Cs5PTe [P4/mmm]; r²SCAN+rVV10; hole mass (in the ab plane): 0.68 m_e; hole mass (along c): 6.7 m_e
Zr2TaC2(131) slab [#15]; r2SCAN; work function: 3.7 eV
calcium selenogallate [#97], native Se interstitial (Se_i); r²SCAN+rVV10 with HSE06 band edges; transition level above valence band (-1/-2): 2.48 eV; transition level below conduction band (-1/-2): 0.15 eV
MgPtAgIn [F-43m]; r2SCAN; reflectance (450 nm): 49 %; reflectance (550 nm): 35 %; reflectance (633 nm): 72 %; reflectance (650 nm): 76 %
digallium pentatelluride [#9]; r²SCAN+rVV10; energy above hull: 8 meV/atom; cohesive energy: 2.93 eV/atom; density: 5.70 g/cm³; formation energy with spin-orbit coupling: -0.274 eV/atom; vs lab value: Ga2Te5 (tetragonal, I4/m): density = 5.85 g/cm³ (single crystal, directly measured density)
Tl3SeI [#194]; r²SCAN+rVV10; energy above hull: 38 meV/atom; cohesive energy: 2.76 eV/atom; density: 7.52 g/cm³; formation energy with spin-orbit coupling: -0.448 eV/atom
MnPd3Cu3 [#176]; r2SCAN; site moments (Mn): 4.02 μB; site moments (Pd): 0.12 μB; site moments (Cu): 0.04 μB
C8H6N2O2S4 [P-1]; r²SCAN+D4 (remark: doubtful: it includes the strain energy of another functional's geometry); energy of formation: -0.2 eV/atom
aluminum antimonide, uniaxial strain ∥ [110]: +1%; RS-DDH; theoretical smallest direct gap: 1.866 eV; vs lab value: unstrained AlSb (F-43m): smallest direct gap = 2.15 eV
Sr3BP3 [#176]; HSE06; energy of formation: -0.9 eV/atom
Pd8Cu2In [#12]; r²SCAN+rVV10; density of states within about 0.4 eV of the Fermi level: 0.872 states/eV per atom
Ce4MoO10 [#166]; r²SCAN+U; electrons per atom (filled shells, O 2p): 4.7; band centre from the valence band top (filled shells, O 2p): -3.03 eV